Calculated properties

Task: estimate the r2SCAN result for Ru$_2$TaZr (P4/mmm, no. 123).
Answer: E$_f$ -0.52 eV/atom

Q: What does r²SCAN+SOC give for Mg2YZn3 (P4/mmm)?
A: The E$_f$ is -0.20 eV/atom.

Task: estimate the r²SCAN+rVV10 result for Sn$_4$Pd$_6$Sr (P$\bar{6}$m2, no. 187).
Answer: E$_f$ -0.64 eV/atom

Task: estimate the PBEsol result for InZnY (P6$_3$/mmc, no. 194).
Answer: E$_f$ -0.49 eV/atom

Q: What does r2SCAN give for PbCd$_2$SiSb$_4$ (I$\bar{4}$2m, no. 121)?
A: The E$_f$ is 0.03 eV/atom.

Task: estimate the PBEsol result for TiZrSi$_2$ (Pmc2$_1$, no. 26).
Answer: E$_f$ -0.90 eV/atom

Q: What does r2SCAN give for Al$_2$Pd$_5$Y (I4/mmm, no. 139)?
A: The E$_f$ is -0.96 eV/atom.

Task: estimate the MACE-MPA-0+D3(BJ) (machine-learned potential) result for SnLi$_2$S$_2$O (P1, no. 1).
Answer: E$_f$ -1.30 eV/atom